Computed values

NiBaTe<sub>3</sub> [C2/m] by r2SCAN (remark: the magnetic order is undecided) => magnetic moment per formula unit 0.22 μB
FeCrBAs [Pmn2<sub>1</sub>] by r2SCAN (remark: another spin order may be lower) => magnetic moment per formula unit 3.51 μB
PbCoFeTa [F-43m] by LDA (remark: another spin order may be lower) => magnetic moment per formula unit 2.00 μB
VWSe<sub>2</sub>Te<sub>2</sub> [P-6m2] by r2SCAN (remark: another spin order may be lower) => magnetic moment per formula unit 1.00 μB
Cd<sub>6</sub>LiNa<sub>11</sub>Ge<sub>6</sub>S<sub>24</sub> [P1] by r2SCAN+rVV10 => magnetic moment per formula unit 0.00 μB
AgMnSrP [P4/nmm] by PBEsol (remark: other calculations of this phase find no net moment) => magnetic moment per formula unit 1.54 μB
RhCeAs [Pnma] by PBE => magnetic moment per formula unit 0.00 μB
Mg<sub>2</sub>Li<sub>5</sub>B<sub>3</sub>N<sub>6</sub> [P3m1] by r2SCAN => magnetic moment per formula unit 0.00 μB
GaMg<sub>2</sub>AgS<sub>4</sub> [I-42m] by r2SCAN => magnetic moment per formula unit 0.00 μB
GaCoFe<sub>3</sub> [Cm] by r2SCAN => magnetic moment per formula unit 9.53 μB
NiCo<sub>2</sub>Ir [P2<sub>1</sub>/m] by PBE (remark: another spin order may be lower) => magnetic moment per formula unit 4.38 μB
MnCaF<sub>6</sub> [C2/m] by HSE06 (remark: other calculations of this phase find no net moment) => magnetic moment per formula unit 3.00 μB
Ni<sub>2</sub>USi<sub>2</sub> [I4/mmm] by r2SCAN => magnetic moment per formula unit 0.00 μB
Co<sub>9</sub>Cu<sub>2</sub>O<sub>11</sub> [I-4m2] by r2SCAN+U (remark: the magnetic order is undecided) => magnetic moment per formula unit 2.00 μB
Mn<sub>5</sub>Te<sub>6</sub> [R-3] by LDA (remark: another spin order may be lower) => magnetic moment per formula unit 15.80 μB
Rh<sub>2</sub>KP<sub>2</sub> [I4/mmm] by PBE => magnetic moment per formula unit 0.00 μB